Computed values

- TaCu intermetallic (P4/nmm): r²SCAN+rVV10 cell volume V 59.36 Å³, number of formula units Z 2
- TiNb3V2Bi2 intermetallic (I4mm): DFT-PBEsol cell volume V 287.1 Å³, number of formula units Z 2
- Cu3ScAl2Se6 (copper scandium aluminum selenide) (C2): r²SCAN+D3(BJ) cell volume V 525.0 Å³, number of atoms in the cell 24
- BN (P-6m2): rev-vdW-DF2 cell volume V (4 atoms) 35.63 Å³
- NaGa7Hf2N10 (P3m1): DFT (r2SCAN) cell volume V (20 atoms) 236.4 Å³
- cubic TiS2: DFT-PBEsol cell volume V (48 atoms) 890.0 Å³
- Cd2PI (Pmc21): HSE06+D3 cell volume V (8 atoms) 242.5 Å³
- VZr3S2Se6 (Pm): PBE+D3(BJ) cell volume V 268.9 Å³, number of atoms in the cell 12
- ZnMn2O4 (zinc manganese oxide) (I41/amd): optB86b-vdW cell volume V 301.8 Å³, number of atoms in the cell 28, volume per atom 10.78 Å³
- CuSe (copper selenide) (P42/mmc): DFT-PBEsol cell volume V 82.09 Å³, number of formula units Z 2
- anatase HfO2 (I41/amd): hybrid DFT (HSE06) cell volume V 168.5 Å³, number of formula units Z 4
- BaScN3 (barium scandium nitride) (Pm-3m): PET-MAD-S 1.6 (machine-learned potential) cell volume V 78.17 Å³, number of atoms in the cell 5